Computed values

We ran PBE+U on V2Ag5O6 in P-31m and found that its volume of the unit cell is 171.6 Å³ and its number of formula units Z is 1. When TiAg3 in Pm-3m is calculated with EAM (force field), the volume of the unit cell (Z = 1) is 69.18 Å³ and the volume per atom is 17.30 Å³. When TiZr6Bi in R-3 is calculated with MACE-MPA-0 (machine-learned potential), the volume of the unit cell (hexagonal axes, 24 atoms) is 537.5 Å³. We ran BEEF-vdW on CaCdBi in I4/mmm and found that its volume of the unit cell is 361.1 Å³, its number of formula units Z is 4 and its volume per atom is 30.09 Å³. When Al2Pt5Sc in I4/mmm, no. 139 is calculated with DFT-HSE06, the volume of the unit cell (16 atoms) is 239.9 Å³ and the volume per atom is 14.99 Å³. When PtScGe in Pnma, no. 62 is calculated with DFT-r2SCAN, the volume of the unit cell (Z = 4) is 208.3 Å³ and the volume per atom is 17.36 Å³. When ordered Mg0.5Hg0.5O in P3m1, no. 156 is calculated with MACE-MPA-0 (machine-learned potential), the volume of the unit cell (4 atoms) is 60.19 Å³ and the volume per atom is 15.05 Å³. When Bi2PtTi6 in P-62m, no. 189 is calculated with DFT-r2SCAN, the volume of the unit cell (Z = 1) is 171.6 Å³. When scheelite-type yttrium orthovanadate in I4_1/a, no. 88 is calculated with SevenNet-0 (machine-learned potential), the volume of the unit cell is 293.9 Å³ and the number of formula units Z is 4. When Al15AgNi2Ti3 in Cm, no. 8 is calculated with DFT-HSE06, the volume of the unit cell (Z = 2) is 660.3 Å³. We ran r²SCAN+D3(BJ) on arsenic trichloride in P2_12_12_1, no. 19 and found that its volume of the unit cell is 441.9 Å³ and its number of formula units Z is 4. We ran r²SCAN+rVV10 on Pb2I2C2O6 in P2_1/c, no. 14 and found that its volume of the unit cell (24 atoms) is 465.4 Å³ and its volume per atom is 19.39 Å³. When InScY2N4 in R-3m, no. 166 is calculated with PET-OMat-S (machine-learned potential), the volume of the unit cell (hexagonal axes) is 323.5 Å³ and the number of formula units Z is 3. When GaPt4Ir2Th2 in C2/m, no. 12 is calculated with DFT-r2SCAN, the volume of the unit cell is 335.0 Å³ and the number of atoms in the cell is 18. When Co3Pt2PdO6 in C2/m, no. 12 is calculated with PET-OMAD-S (machine-learned potential), the volume of the unit cell (24 atoms) is 241.5 Å³. We ran r²SCAN+U on ULi3F6 in P2_1/m, no. 11 and found that its volume of the unit cell is 432.8 Å³, its number of atoms in the cell is 40 and its volume per atom is 10.82 Å³. We ran MACE-MPA-0 (machine-learned potential) on SnTiNi4O8 in F-43m, no. 216 (remark: not the ground state) and found that its volume of the unit cell is 618.0 Å³, its number of atoms in the cell is 56 and its volume per atom is 11.04 Å³. We ran DFT-r2SCAN on CuCe2BaS5 in I4/mcm, no. 140 and found that its volume of the unit cell (36 atoms) is 811.4 Å³. We ran MACE-MPA-0 (machine-learned potential) on Li6CdO4 in P42/nmc and found that its volume of the unit cell (22 atoms) is 224.7 Å³. When MoLuO4F in P-1, no. 2 is calculated with DFT-HSE06, the volume of the unit cell is 223.0 Å³ and the number of formula units Z is 2. We ran r²SCAN+rVV10 on ScCuSrSe3 in Cmcm, no. 63 and found that its volume of the unit cell is 536.2 Å³ and its number of atoms in the cell is 24. We ran PET-MAD-S 1.6 (machine-learned potential) on sodium magnesium fluoride in Pnma, no. 62 and found that its volume of the unit cell is 221.8 Å³ and its number of formula units Z is 4. We ran BLYP+D3(BJ)-ATM on PtBa2H4 in I4/mmm, no. 139 and found that its volume of the unit cell is 238.9 Å³ and its number of formula units Z is 2. When ordered Sr2Zn0.5Cd0.5O3 in C2/m, no. 12 is calculated with MACE-MPA-0 (machine-learned potential), the volume of the unit cell is 385.7 Å³ and the number of atoms in the cell is 24. When ordered In0.75Al0.25N in Pm, no. 6 is calculated with BEEF-vdW, the volume of the unit cell (8 atoms) is 117.7 Å³. When GaInSe3 in Cc, no. 9 is calculated with r²SCAN+rVV10, the volume of the unit cell is 539.2 Å³ and the number of formula units Z is 4. We ran DFT-PBEsol on Sn2NiPd in P4mm, no. 99 and found that its volume of the unit cell is 70.10 Å³ and its number of formula units Z is 1. When LiCrSe2 in I41/amd is calculated with DFT-r2SCAN, the volume of the unit cell (Z = 4) is 297.1 Å³. We ran PET-MAD-S 1.6 (machine-learned potential) on W2Zr3 in I4/mmm, no. 139 and found that its volume of the unit cell is 198.9 Å³ and its number of atoms in the cell is 10. We ran DFT-r2SCAN on cesium beryllium phosphate in P-3m1, no. 164 and found that its volume of the unit cell is 196.0 Å³, its number of formula units Z is 2 and its volume per atom is 14.00 Å³. When Ir2NiY4 in R-3m, no. 166 is calculated with DFT-r2SCAN, the volume of the unit cell (hexagonal axes, Z = 3) is 467.0 Å³. When CaZnGa4O8 in F-43m is calculated with HSEsol, the volume of the unit cell (56 atoms) is 603.1 Å³.